Crystal & Space group & Functional & Cohesion energy calculated with SO coupling [eV atom⁻¹] \\
\hline
Rb2Pt(OH)6 & R-3 & r2SCAN & 3.72 \\
Ti3IrAl2N & Fd-3m & r2SCAN & 5.81 \\
K2HfH6 & P-62m & r2SCAN & 2.85 \\
Ca4Ta2O9 & P2_1/c & r2SCAN & 6.60 \\
Zn2HfO4 & C2/m & r2SCAN & 5.40 \\
tetragonal perovskite sodium metatantalate & - & r2SCAN & 6.31 \\